- Al8SbAs7 (space group F-43m), n-type carriers: r²SCAN with spin–orbit coupling Seebeck coefficient α for a doping density of 1e+18/cm³ at 300 K -327 uV/K, Seebeck coefficient α for a doping density of 1e+19/cm³ at 300 K -148 uV/K, Seebeck coefficient α for a doping density of 1e+20/cm³ at 300 K -49 uV/K